CsAgYBr5 (C2/c) was studied in DFT-HSE06, where its computed least direct gap equals 4.16 eV and its computed band gap with spin-orbit coupling equals 4.12 eV.